{"compound": "Ti2TaSi4Ge2", "space_group": "C2", "method": "HSE03", "cell volume V [Å³]": 263.2, "number of atoms in the cell": 18, "volume per atom [Å³]": 14.62}
{"compound": "AlV", "space_group": "P4/mmm, no. 123", "method": "DFT-PBE", "volume of the unit cell (2 atoms) [Å³]": 28.71}
{"compound": "Bi3Ba2NaK2", "space_group": "I-42m, no. 121", "method": "r²SCAN+rVV10", "unit cell volume [Å³]": 1309, "number of atoms in the cell": 32}
{"compound": "VAlSr2O6", "space_group": "P4/mmm, no. 123", "method": "DFT-PBEsol", "cell volume (Z = 1) [Å³]": 109.4, "volume per atom [Å³]": 10.94}
{"compound": "Mn2Ni3Pd3N2", "space_group": "P4mm, no. 99", "method": "DFT-PBE", "unit cell volume (10 atoms) [Å³]": 126.8}
{"compound": "strontium copper titanate", "space_group": "Im-3, no. 204", "method": "r²SCAN+U", "cell volume V [Å³]": 411.2, "number of atoms in the cell": 40}
{"compound": "AcCsSe2", "space_group": "P63/mmc, no. 194", "method": "SevenNet-l3i5+D3(BJ) (machine-learned potential)", "unit cell volume (Z = 2) [Å³]": 294.3, "volume per atom [Å³]": 36.79}
{"compound": "VSSe", "space_group": "P3m1, no. 156", "method": "rVV10", "unit cell volume [Å³]": 233.4, "number of formula units Z": 4}
{"compound": "alpha-tin monoxide", "method": "PBEsol+D3(BJ)", "cell volume V (Z = 2) [Å³]": 64.81}
{"compound": "AlScSi", "space_group": "I41md, no. 109", "method": "SevenNet-l3i5 (machine-learned potential)", "unit cell volume (12 atoms) [Å³]": 221.0, "volume per atom [Å³]": 18.41}
{"compound": "InScY2N4", "space_group": "Pmmm, no. 47", "method": "DFT-PBEsol", "volume of the unit cell [Å³]": 105.4, "number of atoms in the cell": 8}
{"compound": "afwillite (Ca3Si2O6(OH)2·2H2O)", "method": "DFT-r2SCAN", "volume of the unit cell [Å³]": 852.6, "number of atoms in the cell": 84}
{"compound": "Al5Ru6Si", "space_group": "Cmmm, no. 65", "method": "DFT-PBEsol", "unit cell volume [Å³]": 311.6, "number of atoms in the cell": 24}
{"compound": "CrV2Ti", "space_group": "P4/mmm, no. 123", "method": "MACE-MPA-0 (machine-learned potential)", "unit cell volume (Z = 1) [Å³]": 54.73, "volume per atom [Å³]": 13.68}
{"compound": "WVSiN", "space_group": "Pmm2", "method": "PET-MAD-S 1.6 (machine-learned potential)", "unit cell volume (Z = 1) [Å³]": 48.61}
{"compound": "Ga5PSb4", "space_group": "R3m, no. 160", "method": "DFT-r2SCAN", "conventional cell volume (hexagonal axes) [Å³]": 812.4, "number of atoms in the cell": 30, "volume per atom [Å³]": 27.08}